Computed values

[r2SCAN+rVV10] NH4In2I3 in Cmm2: net magnetic moment = 0.00 μB/atom
[MACE-MPA-0 (machine-learned potential)] Fe2CoPt3Ni2 in Pmm2, #25: lowest optical phonon at the zone centre (negative if imaginary) = 87.84 cm⁻¹
[AM05] NbVB in P3m1, #156, same cell size and shape as NbVC: density of states within about 0.2 eV of the Fermi level = 0.701 states/eV per atom, mean Fermi velocity = 3.518 10⁵ m/s
[r2SCAN+rVV10] TlBi2O4Br in P4/nmm, #129 (remark: the magnetic order is undecided): net magnetic moment = 0.01 μB/atom